Calculated properties

At the HSE06 with spin–orbit coupling level, holes in BaAgTeF in P4/nmm shows a Seebeck coefficient at 600 K (doping 1e+18 per cm³) of 554 μV/K, a Seebeck coefficient at 600 K (doping 1e+19 per cm³) of 356 μV/K, a Seebeck coefficient at 600 K (doping 1e+20 per cm³) of 165 μV/K and a Seebeck coefficient at 600 K (doping 1e+21 per cm³) of 57 μV/K.
At the r²SCAN+rVV10 level, PdPtSe4 in C2/m shows an elastic constant (C46) of -20.6 GPa.
At the revPBE+D3 level, Ti2AlC MAX phase in P6_3/mmc shows a formation energy of -0.71 eV/atom.
At the r2SCAN meta-GGA level, PbIn2SnO6 in R-3 (at p = 3 GPa) shows a calculated smallest direct gap of 2.307 eV.
According to N12, CuAl2AsS2 in I-4m2 has a lowest optical phonon at the zone centre (negative if imaginary) of 75.48 cm⁻¹.
At the r2SCAN meta-GGA level, TiWMn2 in P4/mmm shows a resistivity times mean free path along worst axis of 16.0 ×10⁻¹⁶ Ω m².
At the r²SCAN+rVV10 level, tetragonal Nd2O2Te(103) covered by tetragonal AlInAs2(100) [zincblende (110)] shows a work of separation of 0.82 J/m², a shortest distance across of 1.80 Å and an interface dipole of 1.21 eV.
At the HSE06 hybrid DFT level, Cs2BeSe2 in Cmmm shows a calculated least direct gap of 3.67 eV and a calculated band gap with spin-orbit coupling of 3.65 eV.
At the optB88-vdW level, LaSiO in R-3m shows a formation energy of -2.31 eV/atom.
According to r2SCAN meta-GGA, TiV2W in P4/mmm has an interband ε2 (0.5 eV) of 70, an interband ε2 (0.75 eV) of 51, an interband ε2 (1 eV) of 36, an interband ε2 (1.25 eV) of 23, an interband ε2 (1.5 eV) of 21 and an interband ε2 (2 eV) of 20.
At the PBEsol+DMFT level, TaCo3S4 in P-43m (keeping the VCo3S4 lattice) shows a largest lasting moment of a d shell in the paramagnet of 0.627 μB, a largest instantaneous moment of a d shell of 1.585 μB and a mass enhancement of the quasiparticles of 1.954.
According to GW (G₀W₀@r²SCAN), Y3TaO7 in Cmcm has a calculated band gap of 5.80 eV.
At the r2SCAN meta-GGA level, Heusler ScNi2Sn (110) in Fm-3m (outermost layer ScNi2Sn, subsurface ScNi2Sn) shows a surface energy of 1.37 J/m2.
At the r²SCAN+D4 level, LiBaF3 in Pm-3m shows a static dielectric constant of 12.7. As measured, LiBaF3 (Pm-3m) has a static permittivity of 11.71 (cubic).
At the r²SCAN+rVV10 level, FrAtCl2 in R-3m shows an energy above hull of 0.0 meV/atom, a density of 5.72 g/cm³ and a formation energy with spin-orbit coupling of -1.408 eV/atom.
At the r²SCAN+rVV10 level, amorphous Al2O3-ZrO2 (molar ratio 36.1:63.9) (remark: a learned potential made the glass; this method failed its lab check; its conductivities tend to be low) shows a Allen-Feldman thermal conductivity (600 K) of 1.41 W/(m K).